DFT results

With MACE-MPA-0 (machine-learned potential), we obtain for MgCo2Al3 (space group P4/mmm) a lowest zone-center optical phonon frequency (negative if imaginary) of 111.2 cm^-1.
With r2SCAN, we obtain for Fe3ZnN (space group R-3m) a stiffness coefficient c11 of 296 GPa, a stiffness coefficient c12 of 128 GPa, a stiffness coefficient c13 of 107 GPa, a stiffness coefficient c33 of 243 GPa, a stiffness coefficient c44 of 70.2 GPa and a stiffness coefficient c14 of 9.8 GPa.
Calculations on Bi2 Ca2 Cd1 (space group #36) (constrained to the Sr2CdBi2 lattice) with r2SCAN yield a lowest zone-center optical phonon frequency (negative if imaginary) of 36.71 cm^-1.
With HSE06, we obtain for Sc-site Ta (Ta_Sc) in Ga2 La1 Sc2 (space group #139) (1 out of 10) a N(E) within ~0.4 eV of E_F of 0.651 states/eV per atom.
Calculations on As1 N1 Ni2 Sr1 (space group #63) with r2SCAN yield an occupation n_2p per N atom of 4.4 and a normalized first moment of the occupied N 2p projected density of states about E_F of -3.79 eV.
Calculations on Nb6 Ta1 Zr1 (space group #38) with r2SCAN yield a compression modulus of 162 GPa.
Calculations on BaB2SiO6 (space group R-3) with PBEsol yield a directional harmonic mean hole mass ⟨1/m_h*⟩⁻¹ of 5.952 mₑ, a G_H of 57.38 GPa, a polycrystalline Young's modulus (Hill) of 149.9 GPa, an elastic constant C11 of 325.3 GPa and an elastic constant C12 of 77.81 GPa.
With r2SCAN, we obtain for B6 Co21 Sc2 (space group #225) a Fermi-level density of states of 0.85 per eV per atom.
With HSE06 with spin–orbit coupling, we obtain for the interface of Al0.0625Ga0.9375As0.3125P0.6875 with AlAs0.3125P0.6875 on GaP(001) a conduction-band offset (AlAs0.3125P0.6875 minus Al0.0625Ga0.9375As0.3125P0.6875) of -0.553 eV, a valence-band offset (Al0.0625Ga0.9375As0.3125P0.6875 minus AlAs0.3125P0.6875) of 0.551 eV, a calculated band gap of Al0.0625Ga0.9375As0.3125P0.6875 of 1.945 eV and a calculated band gap of AlAs0.3125P0.6875 of 1.942 eV.
Calculations on Ge1 Ni3 (space group #194) with r2SCAN yield a calculated bandgap of 0.00 eV.
With r2SCAN, we obtain for Al4 Au1 Pt1 (space group #123) an average Bader charge of Pt of -4.20 e, an average Bader charge of Au of -3.45 e and an average Bader charge of Al of 1.91 e.
Calculations on Tl2MnF5·H2O (space group Cmcm) with r²SCAN+U+rVV10 yield an average atomic basin volume of thallium from Bader analysis of 26.5 Å^3, an average atomic basin volume of manganese from Bader analysis of 7.4 Å^3, an average atomic basin volume of oxygen from Bader analysis of 17.1 Å^3, an average atomic basin volume of hydrogen from Bader analysis of 1.7 Å^3 and an average atomic basin volume of fluorine from Bader analysis of 14.0 Å^3.